Simulation summary

1. tetragonal LaNi₄Ge₂ (I4/mcm, no. 140): r²SCAN DOS at EF 0.55 per eV per atom
2. rhombohedral MgZn₁₇In (R3m, no. 160): r²SCAN DOS at EF 0.30 per eV per atom